{"formula": "ScLaBaO4", "sg": "I4mm, no. 107", "xc": "GGA-PBE", "net magnetic moment [μB per formula unit]": 0.00}
{"formula": "SnHfO4", "sg": "Pc, no. 7", "xc": "r2SCAN meta-GGA", "net magnetic moment [μB per formula unit]": 0.00}
{"formula": "ZnNaP", "sg": "F-43m, no. 216", "xc": "r2SCAN meta-GGA", "net magnetic moment [μB per formula unit]": 0.00}
{"formula": "AlNaK2As2", "sg": "Ibam, no. 72", "xc": "r2SCAN meta-GGA", "net magnetic moment [μB per formula unit]": 0.00}